DFT results

Y₂AgAl₈ (P4/mmm, No. 123) by DFT (r2SCAN) → wavelength of the dip in R(λ) 660 nm, reflectivity at the dip 53 %
Ca₂LaAlO (P4/mmm, No. 123) by DFT (r2SCAN) → wavelength of the dip in R(λ) 740 nm, reflectivity at the dip 44 %
CaIrP (Pmc2₁, No. 26) by DFT (r2SCAN) → wavelength of the dip in R(λ) 580 nm, reflectivity at the dip 37 %
ScNi6Sn6 (P6/mmm) by DFT (r2SCAN) → wavelength of the dip in R(λ) 390 nm, reflectivity at the dip 45 %
Fe₃Co₄Al (P4/mmm, No. 123) by DFT (r2SCAN) → wavelength of the dip in R(λ) 450 nm, reflectivity at the dip 54 %
Cu₃Si (Pmmn, No. 59) by DFT (r2SCAN) → wavelength of the dip in R(λ) 600 nm, reflectivity at the dip 36 %
ZrAgZn₁₀ (Pmmm, No. 47) by DFT (r2SCAN) → wavelength of the dip in R(λ) 660 nm, reflectivity at the dip 51 %
LaAg₂Zn₃ (P6/mmm, No. 191) by DFT (r2SCAN) → wavelength of the dip in R(λ) 390 nm, reflectivity at the dip 32 %